DFT results

monoclinic Cs$_{4}$SnF$_{6}$ (Cm, no. 8); r2SCAN+rVV10; density ρ: 4.64 g/cc; energy above the lowest-energy combination of other phases: 50 meV per atom; atomization energy per atom: 3.88 eV per atom
trigonal CaInSnH (P3m1, no. 156); r2SCAN+rVV10; density ρ: 5.04 g/cc; energy above the lowest-energy combination of other phases: 107 meV per atom; atomization energy per atom: 3.04 eV per atom
Sr2NiRuO6 (I4/m); r2SCAN+U; density ρ: 5.96 g/cc; N(E$_{F}$): 0.48 per eV per atom
monoclinic LaUO$_{4}$ (C2/c, no. 15); PBE; density ρ: 8.30 g/cc; energy above the lowest-energy combination of other phases: 22 meV per atom; atomization energy per atom: 7.23 eV per atom
monoclinic Pb$_{4}$CuO$_{5}$ (P2$_{1}$/m, no. 11); r2SCAN; density ρ: 7.72 g/cc; atomization energy per atom: 4.05 eV per atom
cubic titanium orthosilicate (TiSiO$_{4}$) (F$\bar{4}$3m, no. 216); LDA; density ρ: 1.93 g/cc
tetragonal Ta$_{4}$CoP (P4/mcc, no. 124); r2SCAN; density ρ: 14.58 g/cc; atomization energy per atom: 7.13 eV per atom; N(E$_{F}$): 0.49 per eV per atom
MgAl2 (I41/amd); r2SCAN; density ρ: 2.43 g/cc; energy above the lowest-energy combination of other phases: 35 meV per atom; atomization energy per atom: 2.94 eV per atom; N(E$_{F}$): 0.39 per eV per atom